DFT results

ZnIn₂SnSb₄ [No. 121], 121Sb Mössbauer effect / r2SCAN+rVV10 / antimony isomer shift referenced to InSb 0.24 mm/s / e²qQ for Sb -8.16 mm/s / principal EFG component V_zz at the Sb site 18.6 ×10²¹ V/m² / EFG asymmetry (Sb) 0.53
Cs2SbBr6Cl [Fm-3m], 121Sb Mössbauer spectrum / r2SCAN+rVV10 / antimony isomer shift referenced to InSb 0.25 mm/s / e²qQ for Sb 0.00 mm/s
SbAs₂P [No. 160], 121Sb Mössbauer effect / r2SCAN+rVV10 / antimony isomer shift referenced to InSb -2.92 mm/s / e²qQ for Sb 5.12 mm/s / principal EFG component V_zz at the Sb site -11.7 ×10²¹ V/m² / EFG asymmetry (Sb) 0.00
ZrZnSb₂ [No. 123], 121Sb Mössbauer effect / r2SCAN / antimony isomer shift referenced to InSb -0.82 mm/s / e²qQ for Sb -9.18 mm/s / principal EFG component V_zz at the Sb site 20.9 ×10²¹ V/m² / EFG asymmetry (Sb) 0.00
Li₂CuSb [No. 216], 121Sb Mössbauer effect / r2SCAN / antimony isomer shift referenced to InSb 2.16 mm/s / e²qQ for Sb 0.00 mm/s
Ba2ZnBiSb [P21/m], 121Sb Mössbauer spectrum / r2SCAN+rVV10 / antimony isomer shift referenced to InSb 0.95 mm/s / e²qQ for Sb -9.41 mm/s / principal EFG component V_zz at the Sb site 21.5 ×10²¹ V/m² / EFG asymmetry (Sb) 0.42
Zr₅RhSb₃ [No. 193], 121Sb Mössbauer effect / r2SCAN / antimony isomer shift referenced to InSb 1.81 mm/s / e²qQ for Sb -2.40 mm/s / principal EFG component V_zz at the Sb site 5.47 ×10²¹ V/m² / EFG asymmetry (Sb) 0.13
Ba₂Pt₄Ga₃Sb [No. 115], 121Sb Mössbauer effect / r2SCAN / antimony isomer shift referenced to InSb 0.96 mm/s / e²qQ for Sb 5.19 mm/s / principal EFG component V_zz at the Sb site -11.8 ×10²¹ V/m² / EFG asymmetry (Sb) 0.00
EuAg₄Sb₂ [No. 166], 121Sb Mössbauer effect / r2SCAN / antimony isomer shift referenced to InSb 0.76 mm/s / e²qQ for Sb -1.93 mm/s / principal EFG component V_zz at the Sb site 4.39 ×10²¹ V/m² / EFG asymmetry (Sb) 0.00
CePt₅Sb [No. 2], 121Sb Mössbauer effect / r2SCAN / antimony isomer shift referenced to InSb 1.12 mm/s / e²qQ for Sb 10.59 mm/s / principal EFG component V_zz at the Sb site -24.1 ×10²¹ V/m² / EFG asymmetry (Sb) 0.04
SrLaPd₂Sb₂ [No. 164], 121Sb Mössbauer effect / r2SCAN+rVV10 / antimony isomer shift referenced to InSb 1.84 mm/s / e²qQ for Sb 5.91 mm/s / principal EFG component V_zz at the Sb site -13.5 ×10²¹ V/m² / EFG asymmetry (Sb) 0.00
CaAgSbTe₃ [No. 11], 121Sb Mössbauer effect / r2SCAN+rVV10 / antimony isomer shift referenced to InSb -6.98 mm/s / e²qQ for Sb 2.79 mm/s / principal EFG component V_zz at the Sb site -6.37 ×10²¹ V/m² / EFG asymmetry (Sb) 0.39
Zr₁₂In₃Sb [No. 47], 121Sb Mössbauer effect / r2SCAN / antimony isomer shift referenced to InSb 2.42 mm/s / e²qQ for Sb -0.38 mm/s / principal EFG component V_zz at the Sb site 0.86 ×10²¹ V/m² / EFG asymmetry (Sb) 0.45
C2H4ClF6OSb [P21/c], 121Sb Mössbauer spectrum / r2SCAN+rVV10 / antimony isomer shift referenced to InSb 9.95 mm/s / e²qQ for Sb 1.03 mm/s / principal EFG component V_zz at the Sb site -2.35 ×10²¹ V/m² / EFG asymmetry (Sb) 0.93
Ti6Sb2S [P-62m], 121Sb Mössbauer spectrum / r2SCAN / antimony isomer shift referenced to InSb 2.14 mm/s / e²qQ for Sb -1.85 mm/s / principal EFG component V_zz at the Sb site 4.22 ×10²¹ V/m² / EFG asymmetry (Sb) 0.00
NiPd14Sb [Amm2], 121Sb Mössbauer spectrum / r2SCAN / antimony isomer shift referenced to InSb 1.77 mm/s / e²qQ for Sb 2.14 mm/s / principal EFG component V_zz at the Sb site -4.88 ×10²¹ V/m² / EFG asymmetry (Sb) 0.26